According to r2SCAN with HSE06 band edges, a substitutional N impurity at the O site in minrecordite CaZn(CO3)2 (remark: further charges may be stable) has a full width at half maximum of the emission band at 300 K for electron capture at charge 0 of 0.88 eV.
At the r2SCAN+rVV10 with HSE06 band edges level, a substitutional F impurity at the Te site in defect chalcopyrite CdAl2Te4 shows a full width at half maximum of the emission band at 300 K for electron capture at charge 0 of 0.48 eV.